BaTi4Se8 [R-3m] | r²SCAN+rVV10 | a-axis plasma frequency 2.11 eV | b-axis plasma frequency 2.11 eV | plasma energy along the c direction 0.36 eV | free-carrier plasma frequency along the direction where it is highest 2.11 eV